DFT results

| Formula | Symmetry | Functional | Result |
|---|---|---|---|
| Cr2W | Fd-3m, #227 | r²SCAN+rVV10 | unit cell volume 304.8 Å³; number of formula units Z 8 |
| O4PtV | Cmmm, #65 | r²SCAN | cell volume V (Z = 2) 124.1 Å³; volume per atom 10.34 Å³ |
| CsLu2S2I3 | C2/m | GGA-PBE | conventional cell volume (32 atoms) 1201 Å³; volume per atom 37.53 Å³ |
| Ag2CrF7Ni | Imma, #74 | PBE+U | volume of the conventional unit cell 605.9 Å³; number of atoms in the cell 44; volume per atom 13.77 Å³ |